{"compound": "Sn2Ti", "space_group": "Fddd", "method": "PET-OMAD-S (machine-learned potential)", "cell volume [Å³]": 489.2, "number of atoms in the cell": 24, "volume per atom [Å³]": 20.39}
{"compound": "ZrS2", "space_group": "Pca21", "method": "DFT-PBEsol", "cell volume (12 atoms) [Å³]": 233.3}
{"compound": "Hf2Cu2SnSiAs2", "space_group": "P-4m2", "method": "DFT-PBEsol", "unit cell volume [Å³]": 132.3, "number of formula units Z": 1}
{"compound": "K2LiNbO4", "space_group": "I-4", "method": "MACE-MPA-0 (machine-learned potential)", "remark": "doubtful: it relaxed to a cell whose proportions differ from the given one's by over 8%", "cell volume V (16 atoms) [Å³]": 281.4, "volume per atom [Å³]": 17.59}
{"compound": "L12 Ag3Au", "space_group": "Pm-3m", "method": "r2SCAN+rVV10", "unit cell volume (4 atoms) [Å³]": 67.92}
{"compound": "Hg3MgS3Se", "space_group": "Pm", "method": "DFT-PBE", "conventional cell volume [Å³]": 215.1, "number of formula units Z": 1}
{"compound": "BaPtGa3", "space_group": "I4mm", "method": "DFT-r2SCAN", "conventional cell volume (Z = 2) [Å³]": 218.4}
{"compound": "Mg3SeTe2", "space_group": "Cm", "method": "PET-OMat-S+D3(BJ) (machine-learned potential)", "cell volume (12 atoms) [Å³]": 365.2}
{"compound": "VMoSe4", "space_group": "P-6m2", "method": "rev-vdW-DF2", "cell volume V [Å³]": 121.6, "number of atoms in the cell": 6}
{"compound": "SnCo2Y2", "space_group": "P2/m", "method": "DFT-r2SCAN", "unit cell volume (5 atoms) [Å³]": 104.0}
{"compound": "Gd4KO2N3", "space_group": "R-3m", "method": "DFT-r2SCAN", "volume of the conventional unit cell (hexagonal axes) [Å³]": 953.4, "number of formula units Z": 6}
{"compound": "HfMgO3", "space_group": "C2/m", "method": "DFT-PBE", "unit-cell volume (20 atoms) [Å³]": 261.5}
{"compound": "WSe3", "space_group": "Pm-3m", "method": "DFT (LDA)", "conventional cell volume (4 atoms) [Å³]": 113.9}
{"compound": "Ba3Cu6SiGe2", "space_group": "C2/m", "method": "HSE12", "unit cell volume (Z = 2) [Å³]": 533.3, "volume per atom [Å³]": 22.22}
{"compound": "AgCaTeF", "space_group": "P4/nmm", "method": "DFT-PBEsol", "unit cell volume [Å³]": 160.7, "number of atoms in the cell": 8, "volume per atom [Å³]": 20.09}
{"compound": "Ti2N2O", "space_group": "Cc", "method": "DFT-PBEsol", "cell volume (20 atoms) [Å³]": 205.8, "volume per atom [Å³]": 10.29}
{"compound": "InPt5Si", "space_group": "P4/mmm", "method": "DFT-r2SCAN", "unit cell volume (7 atoms) [Å³]": 111.2}
{"compound": "ScMnF6", "space_group": "C2/c", "method": "r2SCAN+U", "unit cell volume (Z = 8) [Å³]": 876.8}
{"compound": "Y2Ba3P4", "space_group": "Pnnm", "method": "DFT-r2SCAN", "unit cell volume [Å³]": 593.8, "number of atoms in the cell": 18}
{"compound": "AlAgTe2", "space_group": "Fdd2", "method": "MACE-MPA-0 (machine-learned potential)", "conventional cell volume (32 atoms) [Å³]": 1014}
{"compound": "IrV7", "space_group": "I4/mmm", "method": "DFT-r2SCAN", "cell volume (16 atoms) [Å³]": 211.3}
{"compound": "LiIBr2", "space_group": "P63/mmc", "method": "SCAN", "unit cell volume (8 atoms) [Å³]": 248.4}
{"compound": "Ti2CSi", "space_group": "Imm2", "method": "PET-MAD-S 1.6 (machine-learned potential)", "unit-cell volume (Z = 2) [Å³]": 97.50}
{"compound": "Sc18Sb4N17", "space_group": "P-3m1", "method": "r2SCAN+rVV10", "volume of the unit cell [Å³]": 520.3, "number of formula units Z": 1, "volume per atom [Å³]": 13.34}